formula & symmetry & system & theory & remark & energy of formation [eV per atom] & experiment \\
\hline
KScPo2 & P63/mmc & - & vdW-DF-C09 & - & -1.07 & - \\
ZrAuIn & P-42m & - & SCAN & doubtful: it includes the strain energy of another functional's geometry & -0.56 & - \\
LuHfTaO$_{6}$ & P4$_{2}$nm & - & GGA-PBEsol & - & -3.32 & - \\
Ce4Pt3AuIn2 & Amm2 & - & HSE06 hybrid DFT & - & -1.04 & - \\
K40Cu7GaO16Se8 & Imm2 & - & HSEsol & - & -1.16 & - \\
CeInSe$_{2}$ & R-3m & - & r²SCAN+rVV10 & - & -1.47 & - \\
YPdIn & P-62m & no spin & r2SCAN meta-GGA & - & -0.91 & - \\
BaPbSnO$_{4}$ & Cmcm & - & GGA-PBEsol & - & -1.88 & - \\
Zr$_{36}$Ni$_{11}$BiN$_{12}$ & Pmm2 & - & r2SCAN meta-GGA & - & -0.96 & - \\
HfCr$_{2}$N & P4/nmm & - & MACE-MPA-0 (machine-learned potential) & - & -0.82 & - \\
Tl2In3At5 & C2/m & - & r²SCAN+rVV10 & - & -0.43 & - \\
Sc$_{6}$CoAl$_{3}$ & P2$_{1}$/m & - & r2SCAN meta-GGA & - & -0.35 & - \\
PuTcF$_{7}$ & P2$_{1}$ & - & r²SCAN+U & - & -3.24 & - \\
PbCuO2 & Cmmm & - & SevenNet-l3i5 (machine-learned potential) & - & -0.72 & - \\
SrAgScSe2S & Cmcm & - & r2SCAN meta-GGA & - & -1.65 & - \\
Na$_{2}$Ga$_{2}$GeS$_{6}$ & Fdd2 & - & r²SCAN+rVV10 & - & -0.96 & - \\
CsPaSe2 & P21/m & - & r²SCAN+rVV10 & - & -1.50 & - \\
bismuth niobate & C2/c & - & MACE-MPA-0 (machine-learned potential) & - & -2.24 & - \\
ZnTeSe (75.6% Se) & F-43m & disordered solid solution & r²SCAN+rVV10 & - & -0.74 & - \\
SrCaAuO$_{2}$Cl & P2/m & - & r2SCAN meta-GGA & - & -2.34 & - \\
RhNiCuAl$_{3}$ & P4mm & - & HSE06 hybrid DFT & - & -0.76 & - \\
Sc$_{2}$Ru$_{2}$C$_{3}$ & C2/m & - & r2SCAN meta-GGA & - & -0.39 & - \\
Fe$_{17}$O$_{18}$ & P-1 & - & r²SCAN+U & - & -1.45 & - \\
RhPdCuGe & F-43m & - & r2SCAN meta-GGA & - & -0.33 & - \\
SrGe$_{2}$VO$_{6}$ & C2 & - & r²SCAN+U & - & -2.14 & - \\
BaZnIn & C2/m & - & r2SCAN meta-GGA & - & -0.41 & - \\
dimolybdenum carbide & Pbcn & - & HSEsol & - & -0.17 & formation enthalpy = -52.3 kJ/mol (orthorhombic, 298 K) \\
α-quartz silicon dioxide & P3$_{2}$21 & - & r²SCAN0 & - & -3.10 & formation enthalpy = -910.94 kJ/mol, or -3.1471 eV/atom (alpha, 298 K) \\
Y2Ga & I4/mcm & - & r2SCAN meta-GGA & - & -0.48 & - \\
Sc$_{2}$TiN$_{3}$ & I4/mmm & - & r2SCAN meta-GGA & - & -2.08 & - \\
Cs$_{3}$RhF$_{6}$ & R-3 & - & optB88-vdW & doubtful: it includes the strain energy of another functional's geometry & -2.71 & - \\
Sr$_{2}$FeGeO$_{6}$ & Fm-3m & - & r²SCAN+U & - & -2.36 & - \\